First-principles data

Within PET-OMat-S (machine-learned potential), rhombohedral Cd8TeS3Se4 (R3m) is found to have a cell volume V (hexagonal axes, 48 atoms) of 1402 Å³. Within GGA-PBEsol, CdZn3S4 (Pm) is found to have a cell volume V of 164.0 Å³ and a number of formula units Z of 1. Within PET-MAD-S 1.6 (machine-learned potential), rhombohedral La4CuAg2In (R-3m) is found to have a cell volume V (hexagonal axes) of 651.3 Å³ and a number of formula units Z of 3. Sr2Hg4CdAl (R-3m) was studied in GGA-PBEsol, where its cell volume V (hexagonal axes) equals 588.1 Å³ and its number of atoms in the cell equals 24. tetragonal ZnSnO2 (P4mm) was studied in PBE+D3(BJ), where its cell volume V equals 67.09 Å³ and its number of atoms in the cell equals 4. Ti2PdSn (I4/mmm) was studied in r²SCAN, where its cell volume V equals 138.0 Å³ and its number of atoms in the cell equals 8. Within r²SCAN, hexagonal TiVSn (P6_3/mcm) is found to have a cell volume V of 313.6 Å³ and a number of formula units Z of 6. orthorhombic CrRh2 (Immm) was studied in MACE-MPA-0 (machine-learned potential) (remark: not the ground state), where its cell volume V (Z = 2) equals 80.85 Å³. Within GGA-PBEsol, YRu3B2 (P6/mmm) is found to have a cell volume V (6 atoms) of 77.16 Å³ and a volume per atom of 12.86 Å³. α-lithium zinc phosphate was studied in B3LYP, where its cell volume V (224 atoms) equals 2773 Å³ and its volume per atom equals 12.38 Å³. Rh2FeGa (P4/mmm) was studied in r²SCAN+rVV10, where its cell volume V equals 53.12 Å³ and its number of formula units Z equals 1. orthorhombic TaCo2B4 (Immm) was studied in r²SCAN, where its cell volume V equals 116.9 Å³, its number of formula units Z equals 2 and its volume per atom equals 8.350 Å³. tetragonal In2PN (P-4m2) was studied in r²SCAN, where its cell volume V (Z = 1) equals 80.91 Å³. SmZn (Pm-3m) was studied in r²SCAN, where its cell volume V (Z = 1) equals 47.40 Å³ and its volume per atom equals 23.70 Å³. Within HSE06, tetragonal AgCu5 (P4/mmm) is found to have a cell volume V (6 atoms) of 77.99 Å³. orthorhombic MgNiSiO4 (Imma) was studied in r²SCAN+U, where its cell volume V equals 261.5 Å³ and its number of atoms in the cell equals 28.